Simulation summary

formula  space group  theory  ΔEf [eV/atom]
gallium phosphide Ga₃P₄  Pmn2₁  r2SCAN+rVV10  -0.39
calcium rhodium copper boride CaRh₂CuB  P4/mmm  DFT-r2SCAN  -0.42
strontium rhodium titanium oxide Sr₂RhTiO₆  Fm-3m  DFT-r2SCAN  -2.66
ScInSnSe4  R3m  vdW-DF3-opt2  -0.89